When a neutral Ag monovacancy in Ag2 Ca1 [Imma] (24-atom host supercell, Ag-rich regime) is calculated with HSE06 hybrid DFT (remark: doubtful: it includes the strain energy of another functional's geometry), the defect formation energy is 0.45 eV.
We ran r²SCAN-L on a neutral Ba monovacancy in Ba1 Ca1 Ga2 Si2 [P6_3/mmc] (relative to the pure elements, supercell of 36 atoms) (remark: doubtful: it includes the strain energy of another functional's geometry) and found that its defect formation energy is 2.36 eV.
When a neutral Sn monovacancy in ordered Sn0.875Ge0.125O2 [Immm] (under Sn-rich conditions, 4j site with fractional coordinates 0.5, 0, 0.38) is calculated with r2SCAN meta-GGA, the defect formation energy is 12.09 eV.
We ran r²SCAN+U on a neutral O monovacancy in Cr1 La1 O6 Te1 [P-31c] (O-rich) and found that its defect formation energy is 3.72 eV.
When a neutral Zr monovacancy in Ni4 Sn1 Zr1 [F-43m] (Zr-rich) is calculated with r2SCAN meta-GGA, the defect formation energy is 1.85 eV.
When a neutral Sr monovacancy in Al2 Si2 Sr3 [Immm] (under Sr-rich conditions, 4j site with fractional coordinates 0.5, 0, 0.18) is calculated with r2SCAN meta-GGA, the defect formation energy is 2.20 eV.
When a neutral Hf monovacancy (site 2 of 2) in Hf2 N2 Zr1 [R3m] (relative to the pure elements, supercell of 35 atoms) is calculated with optB88-vdW (remark: doubtful: it includes the strain energy of another functional's geometry), the defect formation energy is 3.29 eV.
When a neutral N vacancy (3-fold site) in AlB4N5 [I-4] (30-atom cell, from the pure elements) is calculated with rSCAN (remark: doubtful: it includes the strain energy of another functional's geometry), the defect formation energy is 5.87 eV.
We ran SevenNet-l3i5 (machine-learned potential) on neutral antisite Sc on the Ag sublattice in Ag1 Pd2 Sc2 [P4/mbm] (relative to the pure elements, supercell of 30 atoms) and found that its defect formation energy is -0.38 eV.
We ran DFT (PBEsol) on a neutral La monovacancy in As2 Co1 La1 [P4/nmm] (relative to the pure elements, supercell of 32 atoms) and found that its defect formation energy is 4.31 eV.
We ran DFT-LDA on a neutral Ga self-interstitial in ordered GaAs0.125Sb0.875 [Amm2] (relative to the pure elements, supercell of 32 atoms) (remark: doubtful: it includes the strain energy of another functional's geometry) and found that its defect formation energy is 1.36 eV.
When a neutral Ga vacancy (site 3 of 3) in Ga5AlN5As [P3] (36-atom cell, from the pure elements) is calculated with DFT-LDA (remark: doubtful: it includes the strain energy of another functional's geometry), the defect formation energy is 7.01 eV.
When neutral antisite B on the Fe sublattice (3-fold site) in B5 Fe12 Si1 [Immm] (relative to the pure elements, supercell of 36 atoms) is calculated with HSE06 hybrid DFT (remark: doubtful: it includes the strain energy of another functional's geometry), the defect formation energy is 1.44 eV.
When neutral antisite Ge on the P sublattice in Au1 Ge1 P2 [I-42d] (relative to the pure elements, supercell of 32 atoms) is calculated with r2SCAN meta-GGA, the defect formation energy is 0.23 eV.
When neutral antisite Au on the Sc sublattice (site 3 of 3) in Au1 Co2 Sc5 [Fmmm] (relative to the pure elements, supercell of 32 atoms) is calculated with PET-OMat-S (machine-learned potential), the defect formation energy is -0.17 eV.
We ran HSE06 hybrid DFT on a neutral O monovacancy (3-fold site) in Na2 O4 Rb2 Th1 [C2/m] (relative to the pure elements, supercell of 27 atoms) (remark: doubtful: it includes the strain energy of another functional's geometry) and found that its defect formation energy is 5.50 eV.
When a neutral Pd vacancy in ScPtPd2 [P4/mmm] (32-atom cell, from the pure elements) is calculated with DFT (PBEsol), the defect formation energy is 1.92 eV.
When neutral antisite Ni on the Ga sublattice in Cu2 Ga1 Ni1 Sc4 [R-3m] (relative to the pure elements, supercell of 32 atoms) is calculated with r²SCAN+rVV10, the defect formation energy is 0.53 eV.
We ran PET-MAD-S 1.6 (machine-learned potential) on a neutral Ge monovacancy (site 1 of 6) in C1 Ge6 Si1 [R3m] (relative to the pure elements, supercell of 32 atoms) and found that its defect formation energy is 2.22 eV.
We ran DFT (PBEsol) on a neutral Ga self-interstitial in Al2 Ga6 N5 P3 [Cm] (relative to the pure elements, supercell of 32 atoms) and found that its defect formation energy is 3.82 eV.
We ran r²SCAN+rVV10 on a neutral Se vacancy (site 3 of 3) in Mo2SSe3 [P3m1] (24-atom cell, from the pure elements) (remark: doubtful: it includes the strain energy of another functional's geometry) and found that its defect formation energy is 3.10 eV.
When a neutral H monovacancy in H2 S1 Se1 Y2 [P-3m1] (relative to the pure elements, supercell of 54 atoms) is calculated with DFT (PBEsol), the defect formation energy is 1.06 eV.
When neutral antisite Nb on the Ni sublattice (site 5 of 5) in Cr1 Nb1 Ni14 [P4/mmm] (relative to the pure elements, supercell of 32 atoms) is calculated with r2SCAN meta-GGA (remark: doubtful), the defect formation energy is 0.01 eV.
When a neutral Al-on-Ag antisite (next to 9 Ag and 3 Al) in Ag3Al [C2/c] (32-atom cell, Ag-rich) is calculated with HSE06 hybrid DFT (remark: doubtful: it includes the strain energy of another functional's geometry), the defect formation energy is 0.10 eV.